Simulation summary

r2SCAN meta-GGA predicts that a (10$\bar{1}$0) slab of BiRhGeO$_6$ (P$\bar{3}$1c, No. 163) (top layer a half layer of Bi$_2$O$_4$, then RhGe) has a specific surface energy of 1.0 J/m^2.